Computed values

Q: What does r²SCAN give for CuRuTeO6 (C2/c)?
A: The energy above hull is 72 meV/atom, the cohesive energy is 4.22 eV/atom, the states at Fermi level is 0.31 per eV per atom, the unenhanced Sommerfeld coefficient is 6.48 mJ/(mol K²), the density is 6.37 g/cm³ and the formation energy with spin-orbit coupling is -0.932 eV/atom.

Q: What does PBEsol+DMFT give for Fe₃In₄ (C2/m) (under an applied pressure of 12 GPa)?
A: The electronic heat capacity coefficient γ is 91.35 mJ/(mol K²).

Q: What does PET-OMat, harmonic, at constant volume, on a structure that the potential relaxed and DFT didn't give for Mg₂ZrAu (P3)?
A: The harmonic heat capacity at 298 K by a learned potential is 94.4 J/(mol K).

Q: What does r²SCAN give for the CoSb₃ IMC?
A: The volume change on forming from the elements is -11.9 %, the heat of formation is -57.6 kJ/mol, the energy above competing phases is -28.8 kJ/mol, the Young's modulus is 160 GPa, the bulk modulus is 92 GPa and the shear modulus is 66 GPa.